[DFT (r2SCAN)] B2 RuAl (space group Pm-3m, no. 221), isolated Sn impurity (remark: it replaces Al; with a chemical potential of -1.42 eV for the replaced atom): heat of solution from its element = -0.04 eV
[r²SCAN with HSE06 band edges] Pr2(HPO3)3·H2O (space group P21/c, no. 14), Pr self-interstitial, in equilibrium with the phases into which the crystal would decompose: formation energy with Fermi level in mid gap = 6.21 eV
[r²SCAN+rVV10] C7H6O3S (space group P21/c): calculated band gap = 2.61 eV
[DFT-LDA] La2BiSb (space group P4/mmm): lowest optical phonon at the zone centre (negative if imaginary) = 55.99 cm⁻¹
[r²SCAN+rVV10] LiPbLaCl6 (space group P-31c, no. 163): field gradient Vzz (Li) = -0.019 ×10²¹ V/m², field gradient's asymmetry (Li) = 0.00, quadrupole coupling size (Li) = 0.019 MHz, highest NQR line (Li) = 0.009 MHz, field gradient Vzz (Pb) = 0.99 ×10²¹ V/m², field gradient's asymmetry (Pb) = 0.00
[r²SCAN with HSE06 band edges] 24R-SiC, Al on the Si site, site 3a at 0 0 0.71, in the growth that favours it most (remark: further charges may be stable): formation energy with Fermi level in mid gap = 0.90 eV
[DFT (r2SCAN)] YHfGa3 (space group Cmcm, no. 63): colour CIELAB (L*) = 73, colour CIELAB (a*) = 2, colour CIELAB (b*) = 2, colour CIELAB (C*) = 3
[GW (G0W0 from r²SCAN)] TmBi2O4Cl (space group P4/mmm, no. 123) (remark: 4f levels left out): calculated least direct gap = 3.15 eV, quasiparticle weight at valence top = 0.78, quasiparticle weight at conduction bottom = 0.83, calculated band gap with spin-orbit coupling = 2.80 eV, calculated least direct gap with spin-orbit coupling = 3.00 eV